PBEsol+DMFT predicts that Hf2Co (I4/mcm) has an electronic heat capacity coefficient γ of 8.478 mJ/(mol K²).
r²SCAN gives Hf6Fe5Ni (Immm) an energy above hull of 67 meV/atom, a cohesive energy of 5.69 eV/atom, a states at Fermi level of 0.41 per eV per atom, an unenhanced Sommerfeld coefficient of 11.5 mJ/(mol K²), a density of 12.52 g/cm³ and a formation energy with spin-orbit coupling of -0.190 eV/atom.
r²SCAN predicts that PdGa6 (Cmcm) has an energy above hull of 64 meV/atom, a cohesive energy of 3.15 eV/atom, a states at Fermi level of 0.29 per eV per atom, an unenhanced Sommerfeld coefficient of 4.83 mJ/(mol K²) and a density of 7.09 g/cm³.
r2SCAN+U gives La4NiFe3O12 (P-1) an energy above hull of 9 meV/atom, a states at Fermi level of 0.07 per eV per atom, an unenhanced Sommerfeld coefficient of 3.2 mJ/(mol K²) and a density of 6.71 g/cm³.
r²SCAN predicts that Co2Pd6Cu (P-6m2) has an energy above hull of 74 meV/atom, a cohesive energy of 4.19 eV/atom, a states at Fermi level of 0.84 per eV per atom, an unenhanced Sommerfeld coefficient of 17.73 mJ/(mol K²) and a density of 10.77 g/cm³.
r²SCAN predicts that La2MnAl3 (P6_3/mmc) has an energy above hull of 0.0 meV/atom, a cohesive energy of 4.09 eV/atom, a states at Fermi level of 0.48 per eV per atom, an unenhanced Sommerfeld coefficient of 6.84 mJ/(mol K²) and a density of 5.12 g/cm³.
Measurements on Sr2RuO4 (I4/mmm) find a Sommerfeld coefficient of 38.01 mJ/(mol K²) (normal state). Measurements on Sr2RuO4 (K2NiF4 type, I4/mmm) find a density of 5.911 g/cm³. r²SCAN predicts that Sr2RuO4 (I4_1/acd) has an energy above hull of 0.0 meV/atom, a cohesive energy of 5.39 eV/atom, a states at Fermi level of 0.21 per eV per atom, an unenhanced Sommerfeld coefficient of 3.50 mJ/(mol K²) and a density of 5.88 g/cm³.
r²SCAN predicts that YMn6Sn6 (P6/mmm) has an energy above hull of 4 meV/atom, a cohesive energy of 3.50 eV/atom, a states at Fermi level of 0.63 per eV per atom, an unenhanced Sommerfeld coefficient of 19.5 mJ/(mol K²), a density of 7.35 g/cm³ and a formation energy with spin-orbit coupling of -0.190 eV/atom.
PBEsol+DMFT predicts that TaCo2Ga (P4/mmm) has an electronic heat capacity coefficient γ of 15.064 mJ/(mol K²).
r²SCAN predicts that MgAu6Bi (P4/mmm) has an energy above hull of 81 meV/atom, a cohesive energy of 3.20 eV/atom, a states at Fermi level of 0.35 per eV per atom, an unenhanced Sommerfeld coefficient of 6.56 mJ/(mol K²), a density of 15.44 g/cm³ and a formation energy with spin-orbit coupling of -0.108 eV/atom.
r²SCAN gives MgAgIn (P-62m) an energy above hull of 35 meV/atom, a cohesive energy of 2.45 eV/atom, a states at Fermi level of 0.29 per eV per atom, an unenhanced Sommerfeld coefficient of 2.04 mJ/(mol K²) and a density of 6.73 g/cm³.
r2SCAN+rVV10 predicts that NaTlAc2Te4 (P2/m) has an isochoric heat capacity (50 K) of 129.6 J/(mol K), an isochoric heat capacity (100 K) of 176.8 J/(mol K), an isochoric heat capacity (200 K) of 193.6 J/(mol K), an isochoric heat capacity (298 K) of 196.8 J/(mol K), an isochoric heat capacity (600 K) of 199.2 J/(mol K) and an isochoric heat capacity (1000 K) of 199.2 J/(mol K).
r²SCAN predicts that Y2Zr2O7 (C2/m) has a vibrational entropy (50 K) of 18 J/(mol K), a vibrational entropy (100 K) of 63 J/(mol K), a vibrational entropy (200 K) of 157 J/(mol K), a vibrational entropy (298 K) of 235 J/(mol K), a vibrational entropy (600 K) of 403 J/(mol K) and a vibrational entropy (1000 K) of 536 J/(mol K).
r²SCAN predicts that LaFeGeN (P4/nmm) has an energy above hull of 0.0 meV/atom, a cohesive energy of 5.14 eV/atom, a states at Fermi level of 0.33 per eV per atom, an unenhanced Sommerfeld coefficient of 3.08 mJ/(mol K²) and a density of 7.12 g/cm³.
r²SCAN predicts that Eu5Nb4O15 (P-3m1) has an energy above hull of 16 meV/atom, a cohesive energy of 6.48 eV/atom, a states at Fermi level of 0.42 per eV per atom, an unenhanced Sommerfeld coefficient of 23.8 mJ/(mol K²) and a density of 7.24 g/cm³.
r2SCAN+U predicts that Ba2Ce(CO3)3F (P2_1/m) has an isochoric heat capacity (50 K) of 66 J/(mol K), an isochoric heat capacity (100 K) of 155 J/(mol K), an isochoric heat capacity (200 K) of 229 J/(mol K), an isochoric heat capacity (298 K) of 267 J/(mol K), an isochoric heat capacity (600 K) of 338 J/(mol K) and an isochoric heat capacity (1000 K) of 371 J/(mol K).